We ran r2SCAN+rVV10 on NiMnSe4 (P2/m) and found that its quadrupole coupling size (Mn) is 9.59 MHz and its highest NQR line (Mn) is 2.64 MHz.
We ran DFT-r2SCAN on Ag7Au3Sb (P3m1) and found that its interband ε2 (0.5 eV) is 134, its interband ε2 (0.75 eV) is 83, its interband ε2 (1 eV) is 41, its interband ε2 (1.25 eV) is 26, its interband ε2 (1.5 eV) is 22 and its interband ε2 (2 eV) is 10.
We ran r2SCAN with HSE06 band edges on Li on Mg's site in Mg2SiO4 (Cmc21) (site 4a at 0 0.36 0.17, in the growth that favours it most) (remark: further charges may be stable) and found that its formation energy with Fermi level in mid gap is -0.86 eV.
When Hf6C (P-31m) is calculated with DFT-r2SCAN, the states at the Fermi level per eV per atom of its element (Hf 5d) is 0.52 and the states at the Fermi level per eV per atom of its element (C 2p) is 0.067.
When the (100) surface of In5GaP6 (C2) (12.3 Å film) is calculated with MS0 (remark: doubtful: it includes the strain energy of another functional's geometry), the surface energy is 0.70 J/m².
We ran isotropic Eliashberg theory in r2SCAN on Ca2Al3 (Fdd2) and found that its superconducting temperature by isotropic Eliashberg theory is 0.3 K.
When GeV4Te4S4 (F-43m) is calculated with DFT-r2SCAN, the vibrational free energy (50 K) is 35 meV/atom, the vibrational free energy (100 K) is 32 meV/atom, the vibrational free energy (200 K) is 14 meV/atom, the vibrational free energy (298 K) is -14 meV/atom, the vibrational free energy (600 K) is -143 meV/atom and the vibrational free energy (1000 K) is -371 meV/atom.
When Zr4Pd3CuSn4 (P-43m) is calculated with DFT-r2SCAN, the density is 8.03 g/cm³, the energy above competing phases is 30 meV/atom, the cohesive energy is 5.06 eV/atom and the states at Fermi level is 0.29 per eV per atom.
When the Sr2RhSbO6 (001) surface (P21/c) (2 O termination above RhSb, from the bulk band edges) is calculated with DFT-r2SCAN, the surface electron affinity is 4.52 eV.
We ran DFT-r2SCAN on Ag7Se (Fm-3m) and found that its permittivity at 633 nm (ε1) is -19 and its permittivity at 633 nm (ε2) is 15.
When double perovskite Ba2YOsO6 (at 300 kelvin) is calculated with DFT-r2SCAN, the frequency below which heat is carried (50%) is 81 cm-1 and the frequency below which heat is carried (90%) is 215 cm-1.
We ran DFT-HSE06 on Pd2PtB2 (C2) and found that its density of states within about 0.2 eV of the Fermi level is 0.106 states/eV per atom.
When Sr2MgP2 (Cmc21) is calculated with PET-MAD-S 1.6+D3(BJ) (machine-learned potential), the volume is 26.4 Å³ per atom.
When the F_{O}-N_{O} complex in monoclinic hafnium oxide is calculated with DFT-HSE06 (remark: at or just beyond a band edge in HSE06), the transition level above valence band (-1/-2) is 5.81 eV and the transition level below conduction band (-1/-2) is -0.12 eV.
When MoSi2C3 (I-4m2) is calculated with DFT-PBEsol, the lowest optical phonon at the zone centre (negative if imaginary) is 160.6 cm⁻¹.
When La2NSeF (C2/m) is calculated with DFT-r2SCAN, the electron mass (at 18° from a) is 6.6 m_e and the electron mass (across that direction) is 1.1 m_e.